Within r²SCAN, Zr2FeCu intermetallic [#225] is found to have a spin wave (SW) bandwidth WSW of 254 meV.

FeIrAl2 intermetallic [#225] was studied in r²SCAN, where its spin wave (SW) bandwidth WSW equals 219 meV.

strontium tantalum vanadium oxide (Sr4Ta3VO12) [#229] was studied in r²SCAN, where its spin wave (SW) bandwidth WSW equals 171 meV.

FeCoGa2 intermetallic [#123] was studied in r²SCAN (remark: The state that began with all its spins parallel has reversed spins on Co, and lies 1.4 meV per spin above this order in r2SCAN, which is far less than spins in those directions do in the model. So its spins don't follow the model, and none of these values can be relied on), where its spin wave (SW) bandwidth WSW equals 339 meV.

MoPt12In3 intermetallic [#123] was studied in r²SCAN, where its spin wave (SW) bandwidth WSW equals 288 meV.

Within r²SCAN, Mg2Rh3Te [P-3m1] is found to have a spin wave (SW) bandwidth WSW of 561 meV.